{"formula": "RhNa2", "sg": "Fm-3m, #225", "case": "at 4 GPa", "xc": "DFT-LDA", "lowest optical phonon at the zone centre (negative if imaginary) [cm⁻¹]": 194.1}